Ti2PtAl in P3m1 was studied in PET-MAD-S 1.6 (machine-learned potential), where its bulk modulus equals 129 GPa.
Within r2SCAN, ScLiS2 in I4_1/amd is found to have a bulk modulus of 65 GPa.
Within PBE, Sc2MgS4 in Fd-3m (NSP calculation) is found to have a bulk modulus of 70 GPa.
TaHfC2 in P4/mmm was studied in PBEsol, where its bulk modulus equals 301 GPa.
LaSe in Fm-3m (with the lattice vectors of LaSb) was studied in LDA, where its bulk modulus equals 28 GPa.
Within PET-OMAD-S (machine-learned potential), Al4Ag3 in I4/mmm is found to have a bulk modulus of 95 GPa.
Al2CuRh in P4/mmm was studied in PET-OMat-S (machine-learned potential), where its bulk modulus equals 147 GPa.
Within r2SCAN+rVV10, ReBe2O5F in P-1 is found to have a bulk modulus of 39 GPa.